Within DFT (r2SCAN), GaPtBa (space group #198) is found to have a lightness (L*) of 73, a CIE 1976 a* coordinate of -8, a b* value of 3 and a C*ab of 9.